{"formula": "V₆CN", "sg": "Pnn2", "xc": "r²SCAN", "magnetic moment per formula unit [μB]": 0.00}
{"formula": "Ti3Ir2Au2", "sg": "I4/mmm", "xc": "r²SCAN", "remark": "the magnetic order is undecided", "magnetic moment per formula unit [μB]": 1.40}